1. Co2Rh2Pt in C2/m: r2SCAN magnetic moment per atom 1.2 μB/atom
2. NaPuCl5 in C2/c: r2SCAN+rVV10 magnetic moment per atom 0.6 μB/atom
3. CrSn2O6 in P-421m: r2SCAN+U+rVV10 (remark: the magnetic order is undecided) magnetic moment per atom 0.2 μB/atom
4. Mg3(PO4)2 in Cmce: r2SCAN magnetic moment per atom 0.0 μB/atom
5. monoclinic AgCrTeO6 in Cc, #9: r2SCAN magnetic moment per atom 0.0 μB/atom
6. NaMg2MnBr8 in P2/m: r2SCAN+U+rVV10 magnetic moment per atom 0.0 μB/atom
7. chalcopyrite MgSnAs2 in I-42d, #122: HSE06+D3 magnetic moment per atom 0.0 μB/atom
8. triclinic Ba8CaNi7F32 in P1, #1: r2SCAN+U (remark: the magnetic order is undecided) magnetic moment per atom 0.0 μB/atom
9. MoGeO2 in C2/m, on the lattice of MoSnO2: LDA+U magnetic moment per atom 0.0 μB/atom
10. orthorhombic CsCuThTe3 in Cmcm, #63: r2SCAN+rVV10 magnetic moment per atom 0.0 μB/atom
11. orthorhombic Na3MoBr8 in C222, #21: r2SCAN+U+rVV10 magnetic moment per atom 0.1 μB/atom
12. C12H12FeO6 in P21/c: r2SCAN+rVV10 magnetic moment per atom 0.1 μB/atom